Crystal, Symmetry, Theory, Result
Zr2NbC, "P-6m2, No. 187", HSE06 hybrid DFT, cell volume V 138.9 Å³; number of atoms in the cell 8; volume per atom 17.36 Å³
CaSiAs2, "I-42d, No. 122", r2SCAN meta-GGA, unit cell volume 386.4 Å³; number of formula units Z 4
C16H16N2O3S, "P-1, No. 2", r2SCAN+rVV10, unit cell volume (Z = 2) 715.9 Å³
Ag7Sn, Fm-3m, HSE06 hybrid DFT, conventional cell volume 585.9 Å³; number of atoms in the cell 32
Sr2SiF8, C2/m, r2SCAN+D4, volume of the conventional unit cell 308.3 Å³; number of formula units Z 2
HfZrTiTe6, "R3, No. 146", r2SCAN+D3(BJ), unit cell volume (hexagonal axes) 798.5 Å³; number of atoms in the cell 27
As2TeS, "Imm2, No. 44", r2SCAN+rVV10, unit cell volume 432.6 Å³; number of formula units Z 4
Pd2IrAsTe2, "Pnma, No. 62", r2SCAN meta-GGA, unit cell volume (Z = 4) 480.5 Å³; volume per atom 20.02 Å³
SiO2, C2/c, PBE+D3, cell volume 343.0 Å³; number of atoms in the cell 24; volume per atom 14.29 Å³
InGaAl2Te6, "P1, No. 1", HSE06 hybrid DFT, volume of the unit cell 337.5 Å³; number of formula units Z 1
TaWAl6, "C2/m, No. 12", MACE-MPA-0 (machine-learned potential), conventional cell volume 236.3 Å³; number of formula units Z 2
vacancy-ordered double perovskite Cs2TeI6, -, MS-PBEl, unit cell volume (36 atoms) 1908 Å³